{"compound": "Ca3CuIrO6", "space_group": "C2/c", "method": "r²SCAN", "mean phonon frequency (Ca) [cm-1]": 207, "mean phonon frequency (Cu) [cm-1]": 207, "mean phonon frequency (Ir) [cm-1]": 192, "mean phonon frequency (O) [cm-1]": 401}